First-principles data

formula, symmetry, method, remark, result
La5Sn2Te2, "Cmce, orthorhombic", r2SCAN, -, unit-cell volume 1198 Å³; number of formula units Z 4
rock-salt MnTe, -, PBEsol, not the ground state, unit-cell volume (8 atoms) 176.4 Å³
Sn7Ge6Pb3, "Pm, monoclinic", HSE06, -, unit-cell volume (Z = 1) 502.2 Å³; volume per atom 31.39 Å³
Ca2NH, "P-3m1, trigonal", LDA, -, unit-cell volume (4 atoms) 60.50 Å³; volume per atom 15.13 Å³
Ag2CuRu, "P4mm, tetragonal", SCAN+rVV10, -, unit-cell volume (4 atoms) 58.05 Å³
LiYbAs, "Pnma, orthorhombic", r2SCAN, -, unit-cell volume (12 atoms) 238.3 Å³
Be3ZnSeTe3, "Pm, monoclinic", HSE06, -, unit-cell volume (Z = 1) 180.6 Å³; volume per atom 22.57 Å³
InAl5N4P2, "P3m1, trigonal", PBEsol, -, unit-cell volume 165.9 Å³; number of formula units Z 1; volume per atom 13.83 Å³
Ca2IrRhN2, "Pmmm, orthorhombic", PBEsol, -, unit-cell volume (6 atoms) 93.93 Å³
MgCrPBr, "Pmm2, orthorhombic", PET-OMat-S (machine-learned potential), -, unit-cell volume 104.0 Å³; number of atoms in the cell 4
C4Nb7Mo, "P3m1, trigonal", r2SCAN, -, unit-cell volume (12 atoms) 166.7 Å³
VMnRu4Si2, R-3m, r2SCAN, -, "unit-cell volume (hexagonal axes, 24 atoms) 307.9 Å³"
Ru12Al2In, I4/m, PBEsol, -, unit-cell volume (30 atoms) 415.8 Å³; volume per atom 13.86 Å³
SrBe2P2, "I4/mmm, tetragonal", PBEsol, -, unit-cell volume (Z = 2) 163.2 Å³
ordered GeTe0.5S1.5, "C2, monoclinic", HSE06, -, unit-cell volume (12 atoms) 332.2 Å³
BaLaPd2As2, "P-3m1, trigonal", PBEsol, -, unit-cell volume (6 atoms) 140.9 Å³